Computed values

An O_i^0 center in ordered Cd0.125Zn0.875O (P3m1) (48-atom host supercell) was studied in r2SCAN, where its maximum atomic displacement in the host lattice equals 0.720 Å.
A Si_i^0 center in Ge6 Si5 Sn1 (P2) (24-atom host supercell) was studied in r2SCAN, where its maximum atomic displacement in the host lattice equals 0.284 Å.